DFT results

Q: What does r2SCAN+rVV10 with HSE06 band edges give for the Sn(As) defect in orthorhombic SiAs2 (site 4h at 0.1 0.61 0.5, in the growth that favours it most)?
A: The formation energy with Fermi level at valence band top (charge +1) is 1.04 eV, the formation energy with Fermi level at valence band top (charge 0) is 0.82 eV and the formation energy with Fermi level at valence band top (charge -1) is 1.36 eV.